First-principles data

Compound  Space group  Theory  Result
La3RhSe2  No. 139  r2SCAN  cell volume 339.0 Å³; number of atoms in the cell 12
AgPt3O6  R-3m  r2SCAN  cell volume V (hexagonal axes, Z = 3) 393.6 Å³; volume per atom 13.12 Å³
NiAs-type IrSn  P63/mmc  PET-OMat-S (machine-learned potential)  volume of the unit cell 79.64 Å³; number of formula units Z 2
AlBP2  C2/m  rev-vdW-DF2  volume of the conventional unit cell (32 atoms) 483.9 Å³
Ti3BC  No. 166  r2SCAN  unit cell volume (hexagonal axes) 369.9 Å³; number of atoms in the cell 30
cubic perovskite BaMoO3  Pm-3m  rev-vdW-DF2  cell volume (5 atoms) 66.34 Å³
MgMnN2  No. 122  r2SCAN  volume of the unit cell (Z = 4) 184.6 Å³
Ba3Zr2S7  I4/mmm  r2SCAN+D3(BJ)-ATM  unit cell volume 639.2 Å³; number of formula units Z 2; volume per atom 26.63 Å³
CrMnBe4  No. 216  r2SCAN  conventional cell volume 219.8 Å³; number of formula units Z 4; volume per atom 9.160 Å³
Cs2AgCl  No. 63  PBEsol  volume of the conventional unit cell 678.5 Å³; number of formula units Z 4
CSi9  I-4m2  LDA  unit cell volume (20 atoms) 353.4 Å³
Cs3CuO3  Imm2  r2SCAN  volume of the conventional unit cell (Z = 2) 373.4 Å³
Au2In6Bi  P-3m1  SevenNet-0 (machine-learned potential)  cell volume (18 atoms) 502.0 Å³; volume per atom 27.89 Å³
Ni2Ge2P  P21/m  r2SCAN  unit-cell volume (Z = 2) 144.8 Å³
RbTlZn2Sb2  P-3m1  PET-OMat-S (machine-learned potential)  unit-cell volume (6 atoms) 196.9 Å³; volume per atom 32.82 Å³
Ag2CuSnTe4  Ama2  PBEsol  cell volume V (Z = 4) 956.7 Å³
ScGe3As5  No. 156  r2SCAN+rVV10  cell volume (Z = 8) 1629 Å³
In4P3Cl3  No. 8  LDA  cell volume V 484.2 Å³; number of atoms in the cell 20
Ta2Si  No. 140  PET-OMat-S (machine-learned potential)  volume of the unit cell 194.3 Å³; number of atoms in the cell 12
Sc2ReC2N  P63/mmc  r2SCAN  volume of the unit cell 130.4 Å³; number of formula units Z 2
Cs4GeTe4  P-43n  r2SCAN+rVV10  unit cell volume 3475 Å³; number of formula units Z 8; volume per atom 48.26 Å³
MgGaTlSe2Te2  No. 5  vdW-DF  cell volume V 480.8 Å³; number of atoms in the cell 14
B2 ScRh  No. 221  r2SCAN  cell volume V 33.10 Å³; number of atoms in the cell 2; volume per atom 16.55 Å³
Zn4SeTe3  No. 121  PBEsol  volume of the conventional unit cell 421.6 Å³; number of formula units Z 2